Compound	Space group	Case	Functional	Remark	Result
c-In2O3	-	complex formed by a fluorine substitutional on oxygen and a germanium substitutional on indium	r²SCAN	-	binding energy of the complex for F_{O}^{+} + Ge_{In}^{+} → (F_{O}–Ge_{In})^{2+} (positive = bound) -0.26 eV
La2Si2O7	C2/m	N substituting for O (site 1 of 3), 1 in 21	GGA-PBEsol	-	total spin magnetic moment of the cell 1 μB; largest local spin magnetic moment μ_spin 0.561 μB
HfTiVSe6	Cm	sheet, 1 layer	HSE06+D3(BJ)	-	magnetic moment per atom 0.18 Bohr magnetons per atom
La2MgAg3Zn4	P-4m2	-	r²SCAN	-	reflectance at a wavelength of 450 nm 51 %; reflectance at a wavelength of 550 nm 63 %; reflectance at a wavelength of 633 nm 62 %; reflectance at a wavelength of 650 nm 62 %
Hf4Co7Ge6	Im-3m	-	r²SCAN	-	volume scaling exponent of the magnetic moment 4.05; incompressibility K 174 GPa
VMn3Co4	I4/mmm	-	r²SCAN	-	saturation magnetization 1.72 T; spin polarization at the Fermi level 59 %
ScCo2Ag	P4/mmm	-	HSE	doubtful: it relaxed to a cell whose proportions differ from the given one's by over 8%	V/N 15.8 Å3/atom
RbScSe2O6	P63mc	chlorine substitutional on oxygen (4-fold site), 1 in 24	r²SCAN+rVV10	-	total spin magnetic moment of the cell 1 μB; largest local spin magnetic moment μ_spin 0.173 μB
MgAg2Ga8	C2/m	-	r²SCAN	-	ħω_p (intraband, unscreened) 5.49 eV; lowest of the three principal unscreened plasma energies 4.69 eV; energy of the lowest plasmon mode 12.73 eV; LSPR quality factor −ε′/ε″ (λ = 633 nm) 0.69; solar absorptance of an opaque sample 25 %; VLT (10 nm film) 16 %
BaBi2O4	C2/m	O vacancy, site 4i at 0.34 0 0.58	r²SCAN+rVV10 with HSE06 band edges	-	zero-phonon line for hole capture in charge state 0 2.28 eV; Franck–Condon shift for hole capture at charge 0 0.56 eV; average phonon energy ⟨ħω⟩ for hole trapping at a defect of charge 0 43 meV; lower limit of the Huang-Rhys parameter for hole capture at q = 0 12.9; ΔEb (classical, nonradiative hole capture, q = 0) 1.34 eV; free-to-bound emission peak (radiative hole capture, initial q = 0) 1.73 eV
ZnBeTe2	I-42d	-	r²SCAN+rVV10	-	F_vib(50 K) 37 meV/atom; F_vib(100 K) 32 meV/atom; F_vib(200 K) 13 meV/atom; F_vib(298 K) -17 meV/atom; F_vib(600 K) -149 meV/atom; F_vib(1000 K) -383 meV/atom
MgFeO4	Cmcm	-	r²SCAN	-	mass density 3.35 g cm⁻³; formation energy with respect to competing phases 143 meV/atom; cohesive energy 4.52 eV per atom
HfNbCAs	P-6m2	-	r²SCAN	-	plasma frequency ωp 2.20 eV; rms band velocity at the Fermi level 3.71 ×10⁵ m/s; ρ·λ 45.5 ×10⁻¹⁶ Ω m²; minimum plasma frequency 2.05 eV; ωp,max 2.27 eV; figure of merit ρλ along the optimal transport axis 42.0 ×10⁻¹⁶ Ω m²
Hf2RuPdSb2	I-42d	-	r²SCAN	-	electron effective mass 0.83 m0
Sr2CeCu2Se5	C2/m	-	r²SCAN shifted to the HSE06 gap	-	calculated absorption edge offset above Eg 0.19 eV; energy at which direct absorption first reaches 10 per micrometre 1.78 eV; direct-transition absorption coefficient α(589 nm) 21 per μm; maximum theoretical PV efficiency for a 0.5-micrometer-thick absorber (direct absorption only) 26.5 %
NbIrB3	Cmcm	-	r²SCAN	-	calculated band gap with SOC 0.00 eV
wurtzite AlN	P63mc	complex formed by a gallium substitutional on aluminum and a gallium substitutional on aluminum	r²SCAN	-	lowest calculated energy vs. the NN pair (charge 0, separation 4.37 Å) -0.01 eV
NiCoFeF6	P42nm	-	r²SCAN+U	-	size of the Co NMR quadrupolar coupling CQ 98.6 MHz; highest Co NQR frequency 21.1 MHz; electric field gradient Vzz at Fe 18.5 ×10²¹ V/m²; EFG asymmetry parameter η at the Fe site 0.24
MgNi2AsO6	P1	-	r²SCAN+U	-	average Bader volume of Mg 4.6 Å³; average Bader volume of Ni 8.2 Å³; average Bader volume of As 6.0 Å³; average Bader volume of O 11.5 Å³
AlCrAsO6	P-31c	-	r²SCAN+U	-	L* value 35; CIELAB a* 6; b* value -8; C*ab 10
Tl(NH3)2F	C2/c	-	r²SCAN+rVV10	-	energy above the ground-state hull 33 meV/atom; cohesive energy 3.33 eV per atom; mass density 4.11 g cm⁻³; formation enthalpy with spin-orbit coupling -0.628 eV per atom
fresnoite-type K2V3O8	-	-	r²SCAN	the magnetic order is undecided	magnetic moment per atom 0.08 Bohr magnetons per atom
NpPuO6Br2	C2/m	-	r²SCAN	-	size of the spin moment per neptunium atom with spin-orbit interaction included 0.19 μB; size of the spin moment per plutonium atom with spin-orbit interaction included 1.44 μB; net μ_spin (SOC) 2.01 μB per formula unit
L21 Ni2TaGa	-	-	r²SCAN	-	dominant Raman mode frequency 143 cm-1
BaVWO6	C2	-	r²SCAN+U	-	average Bader volume of Ba 25.5 Å³; average Bader volume of V 6.9 Å³; average Bader volume of W 8.7 Å³; average Bader volume of O 15.2 Å³
Ba3LaIrO6	R-3c	-	r²SCAN + spin-orbit coupling	The holes are so heavy that they may hop rather than move in bands, which the calculation assumes	Sa (undoped, 900 K) -824 μV/K; Seebeck coefficient Sc of the undoped material at 900 K -999 μV/K
AlInPBi	Pmm2	-	GGA-PBEsol	-	lowest Γ-point phonon frequency excluding acoustic modes (imaginary reported as negative) 39.79 cm-1
Ca3YO4	I4/mmm	-	GGA-PBEsol	-	V/N 13.4 Å3/atom
Fd-3m HfW2(111)/Fm-3m NdSb(100) interface	-	-	r²SCAN+rVV10	-	work of separation per unit area 2.56 J m⁻²; smallest cross-interface atomic separation 2.70 angstrom; Φ(HfW2) − Φ(NdSb) 1.18 eV
SrSc2S4	Pnma	S vacancy, site 4c at 0.38 0.25 0.53	HSE	further charges may be stable	(2+/+) level relative to the valence band maximum 2.21 eV; (2+/+) level's depth below the conduction band minimum 0.12 eV; (+/0) level relative to the valence band maximum 2.30 eV; (+/0) level's depth below the conduction band minimum 0.03 eV
TaIrTe4	Cm	-	r²SCAN+rVV10	-	rigidity modulus 19.1 GPa; Young's modulus 49.2 GPa; Poisson's coefficient ν 0.29; mass density 9.12 g cm⁻³; incompressibility K 31.7 GPa; universal elastic anisotropy index 7.0
Fm-3m SrSe(100)/F-43m GaAs(110) interface	-	-	r²SCAN+rVV10 with HSE06 band edges	-	VBM of SrSe relative to GaAs -0.549 eV; CBM of SrSe relative to GaAs 1.09 eV